* LiOsO3 (space group R-3c): DFT (r2SCAN) net magnetic moment 0.00 μB/atom